At the r2SCAN meta-GGA level, Sc4Ir5Zn in P4/mmm shows an unscreened intraband plasma energy of 4.90 eV, a position of the lowest plasmon resonance of 13.18 eV, a LSPR quality factor −ε′/ε″ (λ = 633 nm) of 0.47, an absorptance averaged over the solar spectrum in the opaque limit of 40 %, a light transmittance τ<sub>v</sub> of a 10 nm layer of 36 % and a spectral width of the hyperbolic regime of 0.00 eV. At the r2SCAN meta-GGA level, the Sc<sub>5</sub>Pb<sub>3</sub>/6H-SiC(000-1) contact shows an interfacial energy of 1.09 J/m^2. According to r2SCAN meta-GGA, rhombohedral Zn<sub>3</sub>Ge<sub>5</sub> in No. 166 has a volume of 18.1 Å3/atom. According to r2SCAN meta-GGA, orthorhombic Y<sub>3</sub>As<sub>2</sub>S in No. 71 has a phonon energy at 50% accumulation of the 77 K electrical resistivity of 18 meV. At the DFT-LDA level, tetragonal MgAl<sub>2</sub>Se<sub>4</sub> in No. 111 shows a volume of 24.0 Å3/atom. According to r2SCAN meta-GGA, Mn5Pd6Ge in C2/m has a density of electronic states at ε<sub>F</sub> of 0.31 per eV per atom. According to r2SCAN meta-GGA, tetragonal V<sub>4</sub>CrMn<sub>5</sub> in No. 123 has a wavelength of the reflectance dip of 470 nm and a minimum reflectance of the dip of 45 %. According to DFT (PBEsol), Ca substituting for Ba (20-fold site) in BaPt3 in C2/m (1 in 9) has a substitution energy of 0.02 eV. At the r2SCAN meta-GGA level, Ce3InC in Pm-3m shows a local magnetic moment on Ce of 0.74 μB, a local magnetic moment on In of -0.13 μB and a local magnetic moment on C of -0.12 μB. According to HSE06 hybrid DFT, tetragonal Hf<sub>2</sub>MnIr<sub>2</sub>NiAl<sub>2</sub> in No. 115 has a heat of formation of -0.71 eV/atom. According to r2SCAN meta-GGA, orthorhombic Cs<sub>2</sub>CdS<sub>2</sub> in No. 72 has an a-axis length of 7.430 angstrom, a unit cell dimension b of 14.04 angstrom, a c of 6.766 angstrom, a calculated density of 4.164 g cm⁻³, a mean nearest-neighbour distance of 2.973 angstrom and a shortest Cs–X distance (X in the first shell) of 3.554 angstrom. According to r2SCAN+rVV10 shifted to the HSE06 gap, ZnGaAlTe4 in I-4 has a n<sub>⊥c</sub> (λ = 589 nm) of 3.18 and a refractive index n<sub>c</sub> at 589 nm of 3.16. At the r2SCAN meta-GGA level, cubic Na<sub>4</sub>Al<sub>3</sub>Ge<sub>3</sub>O<sub>12</sub>I in No. 218 shows a closest Ge–O contact distance of 1.74 angstrom, a closest Al–O contact distance of 1.75 angstrom, a closest Na–O contact distance of 2.31 angstrom and a closest Na–I contact distance of 3.07 angstrom. At the optB88-vdW level, triclinic C<sub>8</sub>H<sub>7</sub>BrO<sub>2</sub>Ru in No. 2 shows a calculated smallest valence-to-conduction band gap at the same k-point of 2.506 eV. According to r2SCAN meta-GGA, tetragonal Hf<sub>4</sub>VIr<sub>3</sub> in No. 139 has a closest Hf–Ir contact distance of 2.81 angstrom and a closest Hf–V contact distance of 2.82 angstrom. According to r2SCAN+rVV10 with HSE06 band edges, N on S's site in Ba2HfSe2S2 in I4/mmm (remark: further charges may be stable) has a number of singly occupied orbitals in the 0 charge state of 1 and a number of singly occupied orbitals in the -1 charge state of 0.00. According to r2SCAN+U, orthorhombic YPu<sub>2</sub>F<sub>11</sub> in No. 72 has a maximum spin moment within an atomic sphere of 3.50 μB and a stabilization energy of the best altermagnetic state over the best competing magnetic state of -1.9 meV per magnetic atom. According to r2SCAN meta-GGA, monoclinic ZrNiPt<sub>6</sub> in No. 12 has an abs(m<sub>spin</sub>) on Ni (SOC) of 0.95 μB and a total spin magnetic moment with spin-orbit coupling of 1.05 μB per formula unit. At the r2SCAN meta-GGA level, Ba2PtZn2 in C2/m shows a maximum ρλ over the transport axes of 33.4 ×10⁻¹⁶ Ω m². According to r2SCAN+rVV10, a neutral lead antisite on the selenium site in hexagonal MgPbSSe in No. 187 (simulation box of 32 atoms) (remark: doubtful) has a total spin moment per cell of 0.152 μB and a maximum spin magnetic moment on a single atom of 0.049 μB. According to r2SCAN+U, rhombohedral cobalt metastannate in No. 161 (for T = 300 K) has a 50% quantile of the κ<sub>L</sub>-weighted phonon frequency distribution for a 100 nm grain size of 102 1/cm and a 90% quantile of the κ<sub>L</sub>-weighted phonon frequency distribution for a 100 nm grain size of 226 1/cm. At the r2SCAN meta-GGA level, Ca2Pd2Al in Immm shows a principal EFG component V<sub>zz</sub> at the Ca site of -2.40 ×10²¹ V/m², a Ca-site field-gradient asymmetry parameter of 0.46, a Ca quadrupolar coupling constant C<sub>Q</sub> (absolute value) of 2.37 MHz, a highest-frequency Ca NQR line of 0.496 MHz, a principal EFG component V<sub>zz</sub> at the Pd site of -10.9 ×10²¹ V/m² and a Pd-site field-gradient asymmetry parameter of 0.46. At the DFT (PBEsol) level, Sc2Ru3Ga in Cmmm shows a bulk modulus B of 176 GPa. At the r2SCAN meta-GGA level, Mn3Co in P-1 shows a Mn 3d partial density of states at the Fermi level per eV per Mn atom of 0.46 and a Co 3d partial density of states at the Fermi level per eV per Co atom of 0.26.